Simulation summary

When TiVRu2 (space group Fm-3m, no. 225) is calculated with r2SCAN, the largest atomic moment is 0.67 μB, the magnetisation is 0.00 T, the size of the spin polarisation at Fermi level is 0.00 % and the lead of parallel spins over the best other order is -12 meV per magnetic atom.
When orthorhombic indium(II) sulfide (space group Pnnm, no. 58) is calculated with rev-vdW-DF2, the lowest optical phonon at the zone centre (negative if imaginary) is 37.35 cm⁻¹, the mean lattice thermal conductivity at 300 K is 4.219 W/(m K) and the mean lattice thermal conductivity at 300 K with a single isotope of each element is 4.228 W/(m K).
We ran HSE06 on Cd16MnSi15N32 (space group P1, no. 1) and found that its theoretical band gap is 1.88 eV.
We ran r2SCAN+rVV10 on RbCmS4 (space group P4/nbm, no. 125) and found that its energy of formation is -1.40 eV per atom.
When the (001) surface of BaIrSi (space group P4/nmm) is calculated with r2SCAN+rVV10, the surface energy is 0.30 J/m².
When Rh3Ga2Al2 (space group R-3m) is calculated with r2SCAN, the quadrupole coupling size (Al) is 7.16 MHz and the highest NQR line (Al) is 2.15 MHz.
When Na2ZnGe2S6 (Cc) is measured, the band gap is 3.25 eV. We ran AM05 on Na2ZnGe2S6 (space group Cc, no. 9) (remark: it relaxed far from the starting structure) and found that its theoretical band gap is 2.34 eV.
We ran r2SCAN on Os-189 Moessbauer spectrometry of Na2Tl2OsO6 (space group C2/m, no. 12) and found that its isomer shift against a source of ¹⁸⁹Ir (Os) is -2.36 mm/s.